Q: What does r²SCAN+U shifted to the HSE06 gap give for Rb2UCl5 in Pnma?
A: The long-wavelength refractive index is 1.72, the high-frequency dielectric constant ε∞ is 2.96, the optical constant n at 589 nm is 1.75, the long-wavelength birefringence is 0.017, the birefringence (λ = 589 nm) is 0.026 and the Abbe number is 26.

Task: estimate the r²SCAN shifted to the HSE06 gap result for TiRuAl2 in F-43m, cubic.
Answer: long-wavelength refractive index 4.99, high-frequency dielectric constant ε∞ 24.9, optical constant n at 589 nm 5.70, threshold energy for direct absorption of 1 per micrometer 1.03 eV, theoretical optical absorption onset relative to Eg 0.17 eV and threshold energy for direct absorption of 10 per micrometer 1.50 eV

Task: estimate the r²SCAN shifted to the HSE06 gap result for KNpF5 in C2/c, monoclinic.
Answer: long-wavelength refractive index 1.40, high-frequency dielectric constant ε∞ 1.95, optical constant n at 589 nm 1.40, long-wavelength birefringence 0.045, birefringence (λ = 589 nm) 0.047 and Abbe number 72

Task: estimate the r²SCAN+rVV10 shifted to the HSE06 gap result for Ra2GaGeN in P2_1/m, monoclinic.
Answer: long-wavelength refractive index 3.72, high-frequency dielectric constant ε∞ 13.9, optical constant n at 589 nm 3.16, long-wavelength birefringence 1.380, birefringence (λ = 589 nm) 0.570 and threshold energy for direct absorption of 1 per micrometer 0.75 eV

Task: estimate the r²SCAN+U+rVV10 shifted to the HSE06 gap result for WCl4 in P-1, triclinic.
Answer: long-wavelength refractive index 2.16, high-frequency dielectric constant ε∞ 4.65, optical constant n at 589 nm 2.34, long-wavelength birefringence 0.379, birefringence (λ = 589 nm) 0.640 and threshold energy for direct absorption of 1 per micrometer 2.41 eV

Q: What does r²SCAN+rVV10 shifted to the HSE06 gap give for Fr2NaTlI6 in Fm-3m, cubic?
A: The long-wavelength refractive index is 2.23, the high-frequency dielectric constant ε∞ is 4.97, the optical constant n at 589 nm is 2.00, the threshold energy for direct absorption of 1 per micrometer is 1.00 eV, the theoretical optical absorption onset relative to Eg is 0.36 eV and the threshold energy for direct absorption of 10 per micrometer is 1.98 eV.

Task: estimate the r²SCAN+U shifted to the HSE06 gap result for GdAg2FeO4 in P-3m1, trigonal.
Answer: long-wavelength refractive index 2.32, high-frequency dielectric constant ε∞ 5.40, optical constant n at 589 nm 2.51, long-wavelength birefringence 0.135, birefringence (λ = 589 nm) 0.226 and threshold energy for direct absorption of 1 per micrometer 2.43 eV

Task: estimate the r²SCAN shifted to the HSE06 gap result for MgAl2Si6O16 in P1, triclinic.
Answer: long-wavelength refractive index 1.49, high-frequency dielectric constant ε∞ 2.23, optical constant n at 589 nm 1.50, long-wavelength birefringence 0.007, birefringence (λ = 589 nm) 0.007 and Abbe number 83

Q: What does r²SCAN+rVV10 shifted to the HSE06 gap give for BaCdOSe in P63mc?
A: The long-wavelength refractive index is 2.21, the high-frequency dielectric constant ε∞ is 4.88, the optical constant n at 589 nm is 2.34, the long-wavelength birefringence is 0.153, the birefringence (λ = 589 nm) is 0.213 and the threshold energy for direct absorption of 1 per micrometer is 2.68 eV.

Q: What does r²SCAN+rVV10 shifted to the HSE06 gap give for Rb2PtAs2S6 in P-3?
A: The long-wavelength refractive index is 2.59, the high-frequency dielectric constant ε∞ is 6.71, the optical constant n at 589 nm is 3.00, the long-wavelength birefringence is 0.357, the birefringence (λ = 589 nm) is 0.616 and the threshold energy for direct absorption of 1 per micrometer is 2.17 eV.

Q: What does r²SCAN shifted to the HSE06 gap give for Tb2HfS5 in Pnma, orthorhombic?
A: The long-wavelength refractive index is 2.77, the high-frequency dielectric constant ε∞ is 7.67, the optical constant n at 589 nm is 2.99, the long-wavelength birefringence is 0.054, the birefringence (λ = 589 nm) is 0.071 and the threshold energy for direct absorption of 1 per micrometer is 2.51 eV.

Task: estimate the r²SCAN+rVV10 shifted to the HSE06 gap result for Fr2SnCl6 in Fm-3m, cubic.
Answer: long-wavelength refractive index 1.76, high-frequency dielectric constant ε∞ 3.08, optical constant n at 589 nm 1.78, Abbe number 38, threshold energy for direct absorption of 1 per micrometer 4.30 eV and theoretical optical absorption onset relative to Eg 0.28 eV

Task: estimate the r²SCAN shifted to the HSE06 gap+SOC result for Zn3I2Cl4 in P-4m2, tetragonal.
Answer: long-wavelength refractive index 1.92, high-frequency dielectric constant ε∞ 3.69, optical constant n at 589 nm 1.97, long-wavelength birefringence 0.004, birefringence (λ = 589 nm) 0.003 and threshold energy for direct absorption of 1 per micrometer 3.47 eV

Q: What does r²SCAN shifted to the HSE06 gap give for Cs2Li3AlO4 in Ibam, orthorhombic?
A: The long-wavelength refractive index is 1.73, the high-frequency dielectric constant ε∞ is 2.99, the optical constant n at 589 nm is 1.75, the long-wavelength birefringence is 0.036, the birefringence (λ = 589 nm) is 0.041 and the Abbe number is 47.

Q: What does r²SCAN+rVV10 shifted to the HSE06 gap give for CaI2·2H2O in C2/m, monoclinic?
A: The long-wavelength refractive index is 1.76, the high-frequency dielectric constant ε∞ is 3.10, the optical constant n at 589 nm is 1.80, the long-wavelength birefringence is 0.117, the birefringence (λ = 589 nm) is 0.130 and the Abbe number is 28.

Task: estimate the r²SCAN shifted to the HSE06 gap+SOC result for Li2TlBiBr6 in R-3.
Answer: long-wavelength refractive index 2.10, high-frequency dielectric constant ε∞ 4.43, optical constant n at 589 nm 2.28, long-wavelength birefringence 0.016, birefringence (λ = 589 nm) 0.022 and threshold energy for direct absorption of 1 per micrometer 2.49 eV